DFT results

Q: What does r²SCAN give for Zr₂Fe₂Ga [P4/mbm, no. 127]?
A: The electron occupation of the 4d subshell per zirconium atom is 3.2, the EF-referenced center of mass of the occupied Zr 4d partial DOS is -2.22 eV, the electron occupation of the 3d subshell per iron atom is 6.8, the EF-referenced center of mass of the occupied Fe 3d partial DOS is -2.51 eV, the electron occupation of the 4s subshell per gallium atom is 1.2 and the EF-referenced center of mass of the occupied Ga 4s partial DOS is -6.77 eV.

Q: What does r2SCAN+U give for K₂LiMn(CO₃)(PO₄) [P2₁/m, no. 11]?
A: The total magnetic moment per atom is 0.00 μB/atom.

Q: What does PET-OMat-S (machine-learned potential) give for PtAuSn₄ [P4/mmm, no. 123]?
A: The elastic modulus C44 is 2.36 GPa, the Hill-averaged Poisson ratio is 0.467, the aggregate compressional wave velocity VP is 2.795 km/s, the S-wave velocity of the polycrystalline material is 0.701 km/s and the Debye temperature from elastic constants is 81.62 K.

Q: What does r²SCAN give for quadruple perovskite AgCu₃V₄O₁₂?
A: The electron occupation of the 4d subshell per silver atom is 9.9, the EF-referenced center of mass of the occupied Ag 4d partial DOS is -2.21 eV, the electron occupation of the 3d subshell per copper atom is 9.3, the EF-referenced center of mass of the occupied Cu 3d partial DOS is -2.31 eV, the electron occupation of the 3d subshell per vanadium atom is 3.0 and the EF-referenced center of mass of the occupied V 3d partial DOS is -4.22 eV.

Task: estimate the r2SCAN with HSE06 band edges result for F on O's site in Sn3GeO8 [Immm] (site 8m at 0.27 0 0.19, in the growth that favours it most).
Answer: ΔEf(q = +1) with the Fermi energy at the VBM -2.46 eV and ΔEf(q = 0) with the Fermi energy at the VBM 0.39 eV

Q: What does r2SCAN+U give for orthorhombic YMnO3 [Pnma]?
A: The EFG Vzz (Y) is -6.65 ×10²¹ V/m², the Y-site field-gradient asymmetry parameter is 0.02, the EFG Vzz (Mn) is -0.98 ×10²¹ V/m², the Mn-site field-gradient asymmetry parameter is 0.52, the Mn quadrupolar coupling magnitude is 7.79 MHz and the max. NQR freq. (Mn) is 2.23 MHz.

Q: What does r²SCAN give for HfNi4Zn8 [I4/mmm]?
A: The nearest-neighbour Ni–Zn distance is 2.44 Å and the nearest-neighbour Hf–Zn distance is 2.83 Å.

Q: What does r²SCAN give for NpZn₃P₃ [P6₃/mmc, no. 194]?
A: The total magnetic moment per atom is 0.57 μB/atom.

Task: estimate the r²SCAN result for Rb₃P₆N₁₁ [P4₁32, no. 213].
Answer: conduction-band effective mass 0.64 m0

Q: What does r²SCAN give for Sr₈Rh₂Pd [P-1, no. 2] (remark: metallic, and in good metals electrons carry most of the heat)?
A: The ratio of bulk modulus to shear modulus is 1.95, the longitudinal acoustic velocity is 2.86 km/s, the speed of sound (transverse waves) is 1.58 km/s, the Debye velocity is 1.76 km/s, the Debye temp. is 152 K and the minimum lattice thermal conductivity is 0.28 W/(m K).

Task: estimate the HSE06 result for Sr₅Fe₄MoO₁₅ [C2/m, no. 12].
Answer: maximum absolute local magnetic moment on Fe (atomic-sphere integration) 3.92 Bohr magnetons

Q: What does r²SCAN give for CaEuRh₂In₄ [Amm2, no. 38]?
A: The EFG Vzz (Ca) is -3.05 ×10²¹ V/m², the Ca-site field-gradient asymmetry parameter is 0.87, the Ca quadrupolar coupling magnitude is 3.01 MHz, the max. NQR freq. (Ca) is 0.593 MHz, the EFG Vzz (Eu) is 9.64 ×10²¹ V/m² and the Eu-site field-gradient asymmetry parameter is 0.69.